Simulation summary

## NaW₂O₂Br₆ (space group Imm2)
r2SCAN+U+rVV10 results
density: 5.61 g/cm³

## U2N3 (space group P-3m1), (0001) surface, 17.0 Å film
DFT-r2SCAN results
theoretical band gap: 0.00 eV

## β-Al0.25Ga1.75O3/β-Al1.25In0.5Ga0.25O3 on β-Al0.25Ga1.75O3(010)
a dielectric-dependent hybrid + spin-orbit coupling results
remark: this method failed a lab check: barrier for holes
hole barrier from the first layer into the second: 0.155 eV

## SrGaBi₂ (space group P4/mmm)
r2SCAN+rVV10 results
bulk modulus: 43 GPa

## Fr3AuSn4 (space group Pmmn)
DFT-r2SCAN results
mean Bader basin volume (Fr): 48.8 Å³
mean Bader basin volume (Au): 33.9 Å³
mean Bader basin volume (Sn): 44.2 Å³

## Fe₂ScO₂(BO₃) (space group Pbam)
r2SCAN+U results
volume: 10.5 Å³ per atom

## parawollastonite (CaSiO3) (space group P21/c)
DFT-r2SCAN results
hole mass (along b): 9.5 m_e
hole mass (normal to the ab plane): 18 m_e

## Ti₄Cu₂O (space group Fd3̄m), Ge_{Cu} center, 1 out of 8
DFT-HSE06 results
density of states within about 0.4 eV of the Fermi level: 0.374 states/eV per atom
spin polarisation near the Fermi level: -11.59 %
net spin moment of the cell: 5.813 μB
largest spin moment on one atom: 0.576 μB